DFT results

According to r2SCAN+rVV10 shifted to the HSE06 gap, Na2ThBr6 (space group Pnnm) has a threshold energy for direct absorption of 1 per micrometer of 5.58 eV, a computed onset–gap separation (E_onset − E_gap) of 0.22 eV, a threshold energy for direct absorption of 10 per micrometer of 5.68 eV, a direct contribution to the absorption coefficient at 589 nm of 0.00 per μm and an ideal solar cell efficiency η (thickness L = 0.5 μm, direct absorption) of 0.0 %.

At the DFT (r2SCAN) level, YPdP (space group Pnma) shows a mean atomic volume of 17.9 A^3/atom.

At the DFT (r2SCAN) level, W3Cr (space group Fm-3m) shows a density of states at the Fermi level with spin-orbit coupling of 0.33 per eV per atom and a cohesion energy calculated with SO coupling of 6.44 eV/atom.

According to r2SCAN+rVV10, MoSn2S6 (space group R-3) has a C44 of 12.03 GPa and a ν_VRH of 0.234.

At the hybrid DFT (HSE06) level, a pair made of Si on the N site and a N vacancy (SiN–VN) in beta-Si3N4 shows a metastable trap level Et − Ev (0/-) of 3.64 eV, a metastable trap depth Ec − Et (0/-) of 2.13 eV, a metastable trap level Et − Ev (-/2-) of 3.62 eV and a metastable trap depth Ec − Et (-/2-) of 2.16 eV.

According to DFT (r2SCAN), LaSn3 (space group P63/mmc) has a ρλ along the worst axis of 20.1 ×10⁻¹⁶ Ω m².

At the DFT (r2SCAN) level, K3AuSn4 (space group Pmmn) shows a C44 of 6.4 GPa, a C55 of 4.7 GPa and a C66 of 7.6 GPa.

At the DFT (r2SCAN) level, KCa2Fe4As4F2 (space group I4/mmm) (remark: metallic, and in good metals electrons carry most of the heat) shows a Pugh ratio (K/G) of 1.70, a longitudinal wave velocity of 4.43 km s⁻¹, a shear wave velocity of 2.55 km s⁻¹, an average sound velocity of 2.83 km s⁻¹, a Debye temp. of 319 K and a minimum lattice contribution to the thermal conductivity of 0.76 W/mK.

At the r2SCAN with HSE06 band edges level, an interstitial Fe atom (Fe_{i}) in beta-Ga2O3 (space group C2/m) (remark: further charges may be stable) shows a photoluminescence linewidth at 300 K for recombination of a conduction-band electron with the defect in charge state +3 of 0.66 eV.

At the DFT (r2SCAN) level, Sc8As3PS4 (space group R-3m) shows an absorption cross section per unit volume of a small sphere in water from 400 to 700 nm of 13 μm²/μm³ and an absorption cross section per unit volume of a small sphere in water from 700 to 1350 nm of 19 μm²/μm³.

According to r2SCAN+U, Cs2KMoF6 (space group Fm-3m) has a Pugh ratio (K/G) of 2.09, a longitudinal wave velocity of 3.80 km s⁻¹, a shear wave velocity of 2.05 km s⁻¹, an average sound velocity of 2.29 km s⁻¹, a Debye temp. of 253 K and a minimum lattice contribution to the thermal conductivity of 0.61 W/mK.

At the r2SCAN+rVV10 level, the (10-11) face of Ba3MoN3 (space group P63/m) (top layer Ba, then Ba and N) shows a direction-averaged surface stress (tensile positive) of -0.1 N/m.